DFT results

Task: estimate the r2SCAN result for barium zinc cadmium oxide (Ba2ZnCd3O6) [C2, monoclinic] (remark: doubtful).
Answer: hole effective mass mh* harmonically averaged over directions 1.060 mₑ

Q: What does LDA (VWN) give for AsTeCl [P63mc, hexagonal]?
A: The hole effective mass mh* harmonically averaged over directions is 0.657 mₑ.

Q: What does PBEsol give for the Li-Nb-Fe-Pb compound LiNbFePb [F-43m, cubic]?
A: The hole effective mass mh* harmonically averaged over directions is 0.930 mₑ.

Task: estimate the LDA result for zirconium titanium sulfide (Zr3TiS8) [P-43m, cubic] (remark: doubtful).
Answer: hole effective mass mh* harmonically averaged over directions 0.798 mₑ

Q: What does PBEsol give for zinc tantalate (ZnTa2O6) [Imm2, orthorhombic]?
A: The hole effective mass mh* harmonically averaged over directions is 1.553 mₑ, the G_VRH is 80.35 GPa, the polycrystalline Young's modulus (Hill) is 210.6 GPa, the ν (Hill average) is 0.310 and the polycrystalline P-wave velocity is 6.031 km s⁻¹.

Task: estimate the PBEsol result for GdSbO4 [P2/c, monoclinic] (remark: doubtful).
Answer: hole effective mass mh* harmonically averaged over directions 1.707 mₑ

Task: estimate the r2SCAN result for InAl2NP2 [I-4m2].
Answer: hole effective mass mh* harmonically averaged over directions 0.270 mₑ

Q: What does MS-B86bl give for Cd2GeSiN4 [I-42m, tetragonal] (ε_biax = +3% in the (001) plane)?
A: The hole effective mass mh* harmonically averaged over directions is 1.682 mₑ.